HgAs2S4 in C2/m
functional: r2SCAN+rVV10
m_dh*: 2.2 m_0
effective valence band density of states (300 K): 8e+19 cm^-3
splitting of the top two valence bands: 0.05 eV

AgVO3·H2O in Pnma
functional: r2SCAN+rVV10
m_dh*: 17 m_0
effective valence band density of states (300 K): 1.8e+21 cm^-3
splitting of the top two valence bands: 0.00 eV

Pt2SnSe6 in C2/m
functional: r2SCAN+rVV10
m_dh*: 1.1 m_0
effective valence band density of states (300 K): 3e+19 cm^-3
splitting of the top two valence bands: 0.48 eV

Ce2NI3 in C2/m
functional: r2SCAN+rVV10
m_dh*: 10 m_0
effective valence band density of states (300 K): 8.5e+20 cm^-3
splitting between the top valence band and the next same-spin band: 0.05 eV

AgSO3F in C2/m
functional: r2SCAN+rVV10
m_dh*: 7.2 m_0
effective valence band density of states (300 K): 4.8e+20 cm^-3
splitting of the top two valence bands: 0.00 eV

MgMn2Br6 in C2/m
functional: r2SCAN+U+rVV10
m_dh*: 4.5 m_0
effective valence band density of states (300 K): 2.4e+20 cm^-3
splitting between the top valence band and the next same-spin band: 0.03 eV

C14H12CdN6O2S2 in P2_1/c
functional: r2SCAN+rVV10
m_dh*: 12 m_0
effective valence band density of states (300 K): 1e+21 cm^-3
splitting of the top two valence bands: 0.00 eV

MgN2Cl2 in C2/m
functional: r2SCAN+rVV10
m_dh*: 8.3 m_0
effective valence band density of states (300 K): 6e+20 cm^-3
splitting of the top two valence bands: 0.00 eV

AlVCl6 in C2/c
functional: r2SCAN+U+rVV10
m_dh*: 6.6 m_0
effective valence band density of states (300 K): 4.2e+20 cm^-3
splitting between the top valence band and the next same-spin band: 0.00 eV

Ti3Sn5S12 in Pm
functional: r2SCAN+rVV10
m_dh*: 1.2 m_0
effective valence band density of states (300 K): 3.3e+19 cm^-3
splitting of the top two valence bands: 0.25 eV

C12H14Cl2I4N2Pb in P2_1/c
functional: r2SCAN+rVV10
m_dh*: 1.2 m_0
effective valence band density of states (300 K): 3.2e+19 cm^-3
splitting of the top two valence bands: 0.31 eV

NaSbI4 in C2/m
functional: r2SCAN+rVV10
m_dh*: 4.4 m_0
effective valence band density of states (300 K): 2.3e+20 cm^-3
splitting of the top two valence bands: 0.06 eV